Calculated properties

RbTaP<sub>2</sub>O<sub>8</sub> (space group C2/m, No. 12) / r2SCAN / cell volume per atom 15.8 Å³ per atom
CoPa<sub>2</sub>S<sub>6</sub> (space group P2<sub>1</sub>/c, No. 14) / r2SCAN / local magnetic moment on Co 0.92 μ_B / local magnetic moment on Pa 0.07 μ_B
LuTi<sub>2</sub>Al<sub>2</sub>Ga<sub>2</sub> (space group Imm2, No. 44) / WC / average DOS within approximately ±0.4 eV of the Fermi level 0.852 states/eV per atom
MgAg<sub>5</sub>Sb (space group P4/mmm, No. 123) / r2SCAN / unscreened free-electron (Drude) plasma energy 6.93 eV / minimum Drude plasma frequency over polarization directions 6.70 eV / lowest bulk plasmon energy 8.25 eV / plasmonic FOM (−Re ε/Im ε) at 633 nm 1.6 / total solar absorptance of an opaque surface 21 % / daylight transmittance of a 10 nm film 34 %